Calculated properties

Formula; Space group; Functional; Result
InSr3P; C2/m; r²SCAN+rVV10; "unit-cell volume 735.4 Å³; number of formula units Z 4"
SnRu3C; Pm-3m; r²SCAN; unit cell volume (Z = 1) 67.40 Å³
SnGeO4; Cmmm; LDA; "cell volume V 124.5 Å³; number of formula units Z 2; volume per atom 10.37 Å³"
InGa2Y3N6; Cm; PBEsol; "cell volume V 302.5 Å³; number of atoms in the cell 24"